Computed values

We ran HSE06+D3 on COS (R3m) and found that its computed energy gap is 6.18 eV. We ran HSE06 on a random solid solution of HgS₀.₂₃₈Te₀.₇₆₂ (No. 154) and found that its computed energy gap is 1.21 eV. We ran PBEsol on La2PtGe (Amm2) and found that its computed energy gap is 0.00 eV. We ran HSE06 on MgPt₄PdSb (No. 123) (-0.75% (001) biaxial strain) and found that its computed energy gap is 0.00 eV. We ran GW (G0W0@PBE) on VMn₃ (No. 221) and found that its computed energy gap is 0.00 eV. We ran r²SCAN on Pd₃AgZn (No. 12) and found that its computed energy gap is 0.00 eV. When Sc₄RhPt₂Ag (No. 166) is calculated with r²SCAN, the computed energy gap is 0.00 eV. When Os2OBr8 (C2/m) is calculated with HSE06, the computed energy gap is 1.05 eV. We ran rev-vdW-DF2 on SbGaSeTe₂ (No. 160) (pressurized to 4 GPa) and found that its computed energy gap is 0.00 eV. We ran HISS on GeTe (No. 69) and found that its computed energy gap is 0.00 eV. Experimentally, GeTe (amorphous) has an optical gap of 0.5 eV (300 K, photon energy where absorption coefficient is 100 cm-1, optical absorption). When Rb3HgNi2F9 (P-3m1) is calculated with r²SCAN+U, the computed energy gap is 3.35 eV. When MgHg₃S₂Te₂ (No. 160) (-2% (0001) biaxial strain) is calculated with HSE06, the computed energy gap is 0.00 eV. When RbKCu4Cl4I2 (Pm) (+3% biaxial strain in the (100) plane) is calculated with HSE06, the computed energy gap is 3.42 eV. We ran DSH+SOC on La₃LuO₆ (No. 156) (+3.6% axial strain along [0001] at fixed cross-section) and found that its computed energy gap is 6.49 eV. We ran r²SCAN on LaY2SnN (P4/mmm) and found that its computed energy gap is 0.00 eV. We ran r²SCAN on o-LiBH₄ and found that its computed energy gap is 7.60 eV.